Computed values

## ThPo2 [P-3m1], temperature: 300
r²SCAN+rVV10 results
r2SCAN Boltzmann-transport lattice thermal conductivity κl along the best-conducting direction at 300 K: 4.22 W m⁻¹ K⁻¹
average lattice thermal conductivity κL at 300 K without isotope scattering (Boltzmann transport equation, r2SCAN): 3.16 W m⁻¹ K⁻¹
τ_4ph⁻¹/τ_tot⁻¹ for heat-carrying modes (r2SCAN-BTE, T = 300 K): 12.8 %
Λ at κ_cum/κL = 0.5 (r2SCAN phonon BTE, 300 K): 45.1 nm
κph,a (300 K, r2SCAN BTE): 4.22 W m⁻¹ K⁻¹
b-axis κl at T = 300 K obtained by solving the BTE with the r²SCAN functional: 4.22 W m⁻¹ K⁻¹

## BiZrO4 [P-1]
r2SCAN meta-GGA results
r2SCAN Boltzmann-transport lattice thermal conductivity κl along the best-conducting direction at 300 K: 2.50 W m⁻¹ K⁻¹

## ZrGe2O6 [P-31m]
r2SCAN meta-GGA results
r2SCAN Boltzmann-transport lattice thermal conductivity κl along the best-conducting direction at 300 K: 17.77 W m⁻¹ K⁻¹

## Ca4Bi2O9 [P-3c1]
r2SCAN meta-GGA results
r2SCAN Boltzmann-transport lattice thermal conductivity κl along the best-conducting direction at 300 K: 6.17 W m⁻¹ K⁻¹